| Formula | Symmetry | Theory | Result |
|---|---|---|---|
| KTaO2F | P3121 | r2SCAN | photon-energy span of the optically clear window above the lowest-lying plasmon mode 2.93 eV; width of the energy window where the principal components of Re ε differ in sign 0.00 eV; C* 63; CIE L* 72; a* 4; b* color value (+ yellow, − blue) 63 |
| Ba-Ca-Ag compound BaCaAg | P21/c | r2SCAN | photon-energy span of the optically clear window above the lowest-lying plasmon mode 0.00 eV; width of the energy window where the principal components of Re ε differ in sign 0.00 eV; C* 11; CIE L* 85; a* 0.00; b* color value (+ yellow, − blue) 11 |
| magnesium titanium oxide (MgTi4O8) | F-43m | r2SCAN | photon-energy span of the optically clear window above the lowest-lying plasmon mode 2.45 eV; C* 16; CIE L* 30; a* -4; b* color value (+ yellow, − blue) -16; lowest of the three principal plasma energies 0.91 eV |
| Y2H3F | Pn-3m | r2SCAN | photon-energy span of the optically clear window above the lowest-lying plasmon mode 0.00 eV; width of the energy window where the principal components of Re ε differ in sign 0.00 eV; C* 16; CIE L* 63; a* -5; b* color value (+ yellow, − blue) -15 |